First-principles data

Calculations on orthorhombic BiFeO$_{6}$PbTi (Imm2) with r2SCAN (remark: other calculations of this phase find no net moment) yield a total spin moment per formula unit of 5.0 μB. With PBE, we obtain for trigonal AgCo$_{2}$Ru (P3m1) (remark: another spin order may be lower) a total magnetic moment per formula unit of 3.08 μB. Calculations on triclinic Cd$_{16}$Hg$_{15}$NiO$_{16}$Se$_{16}$ (P1) with r2SCAN (remark: the magnetic order is undecided) yield a total magnetic moment of 1.98 μB/formula unit. Calculations on monoclinic Cr$_{2}$H$_{5}$ (C2/c) with r2SCAN yield a total magnetic moment of 0.00 μB/formula unit. With PBE, we obtain for orthorhombic F$_{3}$LiMn (Pnna) a net magnetic moment per formula unit of 0.00 μB. Calculations on orthorhombic Cl$_{6}$KMn$_{2}$Rb (Cmmm) with LDA (remark: another spin order may be lower) yield a net magnetic moment of 10.0 μB per formula unit. With r2SCAN, we obtain for tetragonal MnRu$_{4}$Si$_{3}$ (I4/mmm) a total magnetic moment of 0.00 μB/formula unit. Calculations on tetragonal CoFe$_{4}$RhSi$_{2}$ (P-4m2) with r2SCAN yield a magnetic moment of 10.34 μB per formula unit. Calculations on tetragonal In$_{2}$MnTe$_{4}$Zr (I-42m) with PBEsol yield a magnetic moment of 0.00 μB per formula unit. Calculations on orthorhombic Cu$_{2}$In$_{3}$TiZr$_{2}$ (Amm2) with r2SCAN (remark: another spin order may be lower) yield a total magnetic moment of 0.6 μB/formula unit. Calculations on tetragonal Co$_{4}$Mn$_{3}$Sn (P4/mmm) with PBE yield a net magnetic moment per formula unit of 13.03 μB. With r2SCAN, we obtain for orthorhombic Co$_{2}$CrPt$_{3}$ (Cmmm) a net moment per formula unit of 4.67 μB. Calculations on triclinic CuO$_{4}$Se (P-1) with r2SCAN+U+rVV10 yield a magnetic moment of 0.00 μB/formula unit. Calculations on trigonal O$_{3}$Sm$_{2}$ (P-3m1) with r2SCAN (remark: other calculations of this phase find no net moment) yield a total magnetic moment of 10.0 μB per formula unit. Calculations on CoNiIn2 (P4/mmm) with r2SCAN (remark: another spin order may be lower) yield a net moment per formula unit of 1.18 μB. With r2SCAN+rVV10, we obtain for tetragonal AlBaInTe$_{4}$ (P4/nbm) a total spin moment of 0.00 μB/formula unit.